[r2SCAN] As4V5 [I4/m]: Fermi-level DOS projected onto V 3d orbitals (per eV per V atom) = 0.76, Fermi-level DOS projected onto As 4s orbitals (per eV per As atom) = 0.008, Fermi-level DOS projected onto As 4p orbitals (per eV per As atom) = 0.093
[r2SCAN] Li4NbO12Ta3 [R3]: mean atomic volume = 11 A^3/atom
[r2SCAN] KNaSmTaO5 [P4/nmm]: number of electrons in occupied 2p states per O atom = 5.0, oxygen 2p band centre (filled states only, valence band top at zero) = -2.02 eV
[r2SCAN+U] orthorhombic Li2NiO2, T = 600 K: 3rd-order/2nd-order force ratio in percent for thermal displacements with classical statistics = 24, percent of heat-carrying phonon scattering due to four-phonon processes = 12, coherence contribution to lattice thermal conductivity in percent = 3
[r2SCAN+rVV10 with HSE06 band edges] bcc Cr (110) on top of trigonal B2O3 (01-11) (remark: this method failed a lab check: a barrier's change between two metals on one substrate): Schottky barrier height for electrons = 3.02 eV, Schottky barrier height for holes = 5.49 eV
[mTASK] C14H4S12 [P-1], under biaxial strain of -3% in the (001) plane, other dimensions fixed: hole conductivity effective mass (directional harmonic mean) = 2.074 m_0
[r2SCAN] Ti3TaC4 [Pm-3m]: adhesion work on the Cu(001) surface (r2SCAN meta-GGA) = 1.90 J/m^2
[r2SCAN+U] O12Rb2VW3 [C2/m]: energy above hull (E_hull) = 14 meV/atom, crystallographic density Dx = 6.05 g/cm3
[r2SCAN with spin–orbit coupling] Ca3VN3 [Cmcm] (remark: The undoped crystal's own electrons and holes change the coefficient by 10 μV/K or more up to 10¹⁹ per cm³ at 900 K, and the second set's often at heavier doping and lower temperature too. Those values hang on the gap, and on giving electrons and holes the same relaxation time. r2SCAN usually makes a gap too narrow. HSE06 gives these bands a gap of 1.89 eV): intrinsic a-axis thermopower at 600 K = -985 μV K⁻¹, intrinsic a-axis thermopower at 900 K = -708 μV K⁻¹, Sb (undoped, 600 K) = -970 μV K⁻¹, Sb (undoped, 900 K) = -686 μV K⁻¹, intrinsic c-axis thermopower at 600 K = 319 μV K⁻¹, intrinsic c-axis thermopower at 900 K = 212 μV K⁻¹
[HSE06] Ge3WY [P63/mmc], yttrium 3d5/2 core state: electron binding energy with the Fermi level taken as zero = 156.51 eV
[r2SCAN+rVV10 with HSE06 band edges] Ga4Sb3As [P-43m], Ga vacancy, in the growth that favours it most (remark: further charges may be stable): defect formation energy E^f for a mid-gap Fermi level = 2.21 eV
[r2SCAN+D3(BJ)] C6H6O7 [P212121]: computed Eg (direct) = 4.953 eV
[r2SCAN] SrRuF5 [C2/c]: separation of the two highest valence bands in the VBM spin channel = 0.37 eV
[optPBE-vdW] FePd12Ti3 [P-6m2], neutral interstitial B atom, 48-atom host supercell: density of states within about 0.4 eV of the Fermi energy = 0.523 states/eV per atom, spin polarisation near the Fermi level = -34.67 %, maximum local spin moment = 3.276 μB
[r2SCAN+rVV10] C8H15ClFNO4 [P-1]: computed band gap Eg = 5.2 eV
[r2SCAN] SrCu6Sb2 [P4/mmm]: shear modulus G = 20.9 GPa, elastic modulus (E) = 57.0 GPa, Poisson's coefficient ν = 0.36, crystallographic density Dx = 7.23 g/cm3, hydrostatic bulk modulus = 68.0 GPa, universal anisotropic index = 6.0